With DFT-r2SCAN, we obtain for epsilon-Fe5Al8 (at 300 K) a force from third-order IFCs as % of that from second-order IFCs at classical thermal displacements of 15, a % of heat-carrying phonon scattering from 4ph processes of 7 and a percentage of κ_lat carried by phonon coherences of 38.

With DFT-r2SCAN, we obtain for CaRh2O4 (Pnma) (at 600 K) an intragrain lattice thermal conductivity along a for a grain size of 100 nm of 2.8 W/mK, a lattice thermal conductivity along the b axis within a single 100 nm grain of 8.2 W/mK and a c-axis lattice thermal conductivity of a single 100 nm grain of 3.6 W/mK.

Calculations on a vacancy on the hydrogen sublattice (V_H) in C14H11LiO4 (P-1, triclinic) (site 2i at 0.03 0.44 0.92, in equilibrium with the phases into which the crystal would decompose) with r2SCAN+rVV10 with HSE06 band edges yield a charge-state +1 formation energy (E_F at the VB maximum) of 2.27 eV, a charge-state 0 formation energy (E_F at the VB maximum) of 2.36 eV and a charge-state -1 formation energy (E_F at the VB maximum) of 6.59 eV.

With DFT-r2SCAN, we obtain for Sr2PdSi3 (P6/mmm, hexagonal) a ħω_p of 2.95 eV, a √⟨v_F²⟩ of 4.79 ×10⁵ m/s, a ρλ of 29.8 ×10⁻¹⁶ Ω m², a minimum plasma energy ħω_p of 2.91 eV, a highest plasma frequency ω_p in any direction of 3.03 eV and a resistivity–mean free path product along the best axis of 22.7 ×10⁻¹⁶ Ω m².

Calculations on Ra3CdO4 (R-3c, rhombohedral) with DFT-r2SCAN yield an incompressibility of 68 GPa.

Calculations on Sn3(AsO4)F3 (R3, rhombohedral) with DFT-r2SCAN yield a shear modulus G of 11.7 GPa, an E-modulus of 28.0 GPa, a Poisson's coefficient ν of 0.19, a theoretical density of 4.53 g cm⁻³, a bulk modulus of elasticity of 14.7 GPa and a universal elastic anisotropy (A_U) of 1.1.

Calculations on CsEr2Ag3Te5 (Cmcm, orthorhombic) with r2SCAN+rVV10 (remark: 4f levels left out) yield a ΔE_hull of 0.0 meV/atom, a theoretical density of 7.06 g cm⁻³ and a heat of formation with spin-orbit effects included of -1.013 eV per atom.

With DFT-r2SCAN, we obtain for ordered Hg0.4Zn0.6S (R3m, rhombohedral) a lowest zone-centre optic mode frequency (negative when imaginary) of 21.77 cm^-1.

Measurements on Ta3B2 (P4/mbm) find a density of 14.92 g/cm³ (tetragonal, theoretical density from lattice). With DFT-r2SCAN, we obtain for Ta3B2 (P4/mbm, tetragonal) a theoretical density of 14.92 g cm⁻³, a formation energy ΔE_cp relative to the most competing phases of -32 meV/atom, an E_coh per atom of 7.99 eV per atom and a Fermi-level density of states of 0.24 per eV per atom.

Calculations on MoBrCl3 (P-1) with r2SCAN+U+rVV10 yield a Curie-Weiss temperature θ_CW of -7.0 K.

Calculations on Ti2MnPt3 (P4/mmm, tetragonal) with DFT-r2SCAN yield a N(E_F) of 0.42 per eV per atom.

Calculations on SrNiPtGe (P2/m, monoclinic) (1 + 1 superlattice) with SOGGA (remark: doubtful: it includes the strain energy of another functional's geometry) yield an E_form of -0.54 eV per atom.

With N12-SX, we obtain for a 2D sheet of ordered MoS0.5Se0.5Te a computed max. energy gap near E_F of 1.863 eV and a computed ε(lowest unoccupied) − ε(highest occupied) of 1.863 eV.

Calculations on Li6NBr3 (Ibca, orthorhombic) with DFT-r2SCAN yield a pressure derivative of the band gap of 92.3 meV/GPa, a computed ∂E_g/∂(ln V) of -2.36 eV, a computed derivative of the smallest direct gap with respect to ln V of -2.36 eV and a bulk modulus of elasticity of 25.6 GPa.

With DFT-r2SCAN, we obtain for HfZn (Cmcm, orthorhombic) a real relative permittivity (n² − k²) at 633 nm of -1.6 and an ε″(633 nm) of 12.

Calculations on BaCuZn (P-6m2) with DFT-r2SCAN yield a real relative permittivity (n² − k²) at 633 nm of -12 and an ε″(633 nm) of 10.